| formula | symmetry | method | result |
|---|---|---|---|
| copper(I) telluride | C2/m | r²SCAN+rVV10 | minimum Cu–Cu interatomic distance 2.48 angstrom; nearest-neighbour bond length d(Cu–Te) 2.58 angstrom |
| NaScCl4 | Pbcn | r²SCAN+rVV10 | nearest-neighbour bond length d(Sc–Cl) 2.40 angstrom; nearest-neighbour bond length d(Na–Cl) 2.75 angstrom |